Computed values

When Mg2GeSe4 [Pnma, orthorhombic] is calculated with DFT-r2SCAN, the conventional cell volume is 673.7 Å³ and the number of formula units Z is 4.
When KNa2BP2 [C2/m, monoclinic] is calculated with r²SCAN+rVV10, the unit cell volume is 301.0 Å³ and the number of formula units Z is 2.
When Ga5AlN6 [P3m1, trigonal] is calculated with PET-OMAD-S (machine-learned potential), the unit cell volume is 134.8 Å³, the number of formula units Z is 1 and the volume per atom is 11.23 Å³.
When PbZrP2O8 [C2/m, monoclinic] is calculated with SevenNet-0 (machine-learned potential), the conventional cell volume (Z = 2) is 354.1 Å³.
When Hf3Zr2N5 [Immm] is calculated with DFT-PBE, the volume of the unit cell is 237.0 Å³, the number of atoms in the cell is 20 and the volume per atom is 11.85 Å³.
When ScPdAs [F-43m, cubic] is calculated with DFT-PBEsol, the volume of the unit cell is 222.2 Å³, the number of formula units Z is 4 and the volume per atom is 18.51 Å³.
We ran DFT-PBEsol on LiBGeO4 [I-4] and found that its unit cell volume is 140.4 Å³ and its number of atoms in the cell is 14.
We ran DFT-r2SCAN on Sr5Ga2Sn [I4/mcm] and found that its cell volume (32 atoms) is 1147 Å³ and its volume per atom is 35.85 Å³.
We ran DFT-r2SCAN on LiCuGa2S4 [I-42m, tetragonal] and found that its cell volume V is 304.6 Å³, its number of atoms in the cell is 16 and its volume per atom is 19.04 Å³.
We ran BLYP on SnGe [Pmma, orthorhombic] and found that its unit cell volume is 130.1 Å³, its number of formula units Z is 2 and its volume per atom is 32.53 Å³.
When LiYbBi [Pnma, orthorhombic] is calculated with r²SCAN+rVV10, the cell volume V is 296.5 Å³ and the number of atoms in the cell is 12.
We ran DFT-HSE06 on K3TlF4 [Pm-3m, cubic] and found that its unit cell volume is 162.7 Å³ and its number of atoms in the cell is 8.